{"formula": "CuBSeS", "sg": "No. 24", "xc": "HSE06 hybrid DFT", "magnetic moment [μB per formula unit]": 0.00}
{"formula": "AgMn6(P3O10)(P2O7)2", "sg": "No. 11", "xc": "r²SCAN+U", "magnetic moment [μB per formula unit]": 5.00}
{"formula": "Co3Ni4Cu", "sg": "No. 10", "xc": "DFT (PBE)", "remark": "another spin order may be lower", "magnetic moment [μB per formula unit]": 7.73}
{"formula": "Ce2Ni5Zn2", "sg": "No. 166", "xc": "r2SCAN meta-GGA", "magnetic moment [μB per formula unit]": 1.06}
{"formula": "CsVP2S7", "sg": "C2", "xc": "r2SCAN meta-GGA", "magnetic moment [μB per formula unit]": 0.00}
{"formula": "ScTaFe4", "sg": "P-3m1", "xc": "DFT (PBE)", "magnetic moment [μB per formula unit]": 5.81}
{"formula": "Pt4GeV", "sg": "No. 187", "xc": "DFT-LDA", "remark": "another spin order may be lower", "magnetic moment [μB per formula unit]": 1.07}
{"formula": "HgCr2S4", "sg": "Fd-3m", "xc": "vdW-DF-cx", "magnetic moment [μB per formula unit]": 6.00}
{"formula": "Pd2AgCd", "sg": "No. 139", "xc": "r2SCAN meta-GGA", "magnetic moment [μB per formula unit]": 0.00}
{"formula": "Ca2GeSe2S2", "sg": "No. 40", "xc": "r²SCAN+rVV10", "magnetic moment [μB per formula unit]": 0.00}
{"formula": "U4BN3", "sg": "No. 166", "xc": "r2SCAN meta-GGA", "magnetic moment [μB per formula unit]": 0.00}
{"formula": "Cs3Cr2Br9", "sg": "No. 194", "xc": "r²SCAN+U+rVV10", "magnetic moment [μB per formula unit]": 0.00}
{"formula": "SmSb2O4Br", "sg": "P4/mmm", "xc": "HISS", "remark": "another spin order may be lower", "magnetic moment [μB per formula unit]": 5.00}
{"formula": "Mn3Ru", "sg": "Fm-3m", "xc": "r2SCAN meta-GGA", "magnetic moment [μB per formula unit]": 4.22}
{"formula": "LiCdGaS3", "sg": "No. 58", "xc": "r²SCAN+rVV10", "magnetic moment [μB per formula unit]": 0.00}
{"formula": "Pt5Zn3", "sg": "No. 65", "xc": "r2SCAN meta-GGA", "magnetic moment [μB per formula unit]": 0.00}
{"formula": "BaCo(CO3)2", "sg": "No. 166", "xc": "r2SCAN meta-GGA", "magnetic moment [μB per formula unit]": 0.00}
{"formula": "LiH5TeO6", "sg": "No. 1", "xc": "r²SCAN+rVV10", "magnetic moment [μB per formula unit]": 0.00}
{"formula": "UPt7Ag2", "sg": "No. 12", "xc": "r2SCAN meta-GGA", "magnetic moment [μB per formula unit]": 0.00}
{"formula": "GdCuS2", "sg": "No. 14", "xc": "DFT (PBE)", "magnetic moment [μB per formula unit]": 0.00}
{"formula": "CaAuBi", "sg": "P63mc", "xc": "r2SCAN meta-GGA", "magnetic moment [μB per formula unit]": 0.00}
{"formula": "Ba7In4", "sg": "P-6m2", "xc": "r2SCAN meta-GGA", "magnetic moment [μB per formula unit]": 0.32}
{"formula": "NaLiAl2Te4", "sg": "No. 7", "xc": "HSE06 hybrid DFT", "magnetic moment [μB per formula unit]": 0.00}
{"formula": "Pt5Cu", "sg": "No. 139", "xc": "r2SCAN meta-GGA", "magnetic moment [μB per formula unit]": 0.00}